According to HSE06, CsI3 in R-3m has a unit-cell volume (hexagonal axes) of 607.1 Å³, a number of atoms in the cell of 12 and a volume per atom of 50.59 Å³.